r2SCAN meta-GGA gives K2TlInI4 in P2/m, no. 10 a lowest optical phonon frequency at Γ (imaginary shown as negative) of 21.69 cm-1, a mean clamped-ion dielectric constant of 3.817 and an isotropically averaged refractive index n(λ → ∞) of 1.954.
DFT (PBEsol) predicts that VMo2Mn in F-43m has a lowest optical phonon frequency at Γ (imaginary shown as negative) of 212.4 cm-1.
r2SCAN meta-GGA gives KRbLaAsSe4 in P2/m, no. 10 a lowest optical phonon frequency at Γ (imaginary shown as negative) of -125.7 cm-1, a mean clamped-ion dielectric constant of 7.135 and an isotropically averaged refractive index n(λ → ∞) of 2.671.
r2SCAN meta-GGA predicts that silicon(IV) sulfide in P3221, no. 154 has a lowest optical phonon frequency at Γ (imaginary shown as negative) of 64.28 cm-1, a mean clamped-ion dielectric constant of 5.390, an isotropically averaged refractive index n(λ → ∞) of 2.322 and a birefringence n∥ − n⊥ relative to the optic axis of 0.117.
MACE-MPA-0 (machine-learned potential) gives In3AlAs2Sb2 in P-4m2, no. 115 a lowest optical phonon frequency at Γ (imaginary shown as negative) of 41.41 cm-1.
r2SCAN meta-GGA predicts that Rb4Sr4AsPBi2 in I4mm, no. 107 has a lowest optical phonon frequency at Γ (imaginary shown as negative) of 11.75 cm-1.
DFT (PBEsol) gives ScRuNiIn in F-43m, no. 216 a lowest optical phonon frequency at Γ (imaginary shown as negative) of 166.3 cm-1, an e-ph coupling constant of 0.110 and an electron MFP at 300 K of 18.68 nm.
DFT (PBEsol) predicts that stannite CZGSe in I-42m, no. 121 (-3.6% uniaxial deformation along [100], cell otherwise fixed) has a lowest optical phonon frequency at Γ (imaginary shown as negative) of 52.39 cm-1.
r2SCAN meta-GGA gives La2Si2O7 in C2/m a lowest optical phonon frequency at Γ (imaginary shown as negative) of 45.31 cm-1, a mean clamped-ion dielectric constant of 3.175 and an isotropically averaged refractive index n(λ → ∞) of 1.782. Measurements on La2Si2O7 (phase not stated) find a refractive index of 1.752 (at 589 nm, least principal value).
DFT-LDA gives alpha-silver gallate a lowest optical phonon frequency at Γ (imaginary shown as negative) of 88.45 cm-1.
DFT (PBEsol) gives La2PtPd2 in Immm, no. 71 a lowest optical phonon frequency at Γ (imaginary shown as negative) of 67.52 cm-1.
SevenNet-0 (machine-learned potential) gives Cd2ZnTe3 in P3m1 (+1% biaxial strain in the (0001) plane) a lowest optical phonon frequency at Γ (imaginary shown as negative) of 28.02 cm-1.